DFT results

LDA predicts that CoNiCu10 intermetallic [C2/m] (remark: doubtful: it includes the strain energy of another functional's geometry) has an excess enthalpy over a mechanical mixture of C2/m NiCu5 and C2/m CoCu5 of -0.760 meV atom⁻¹.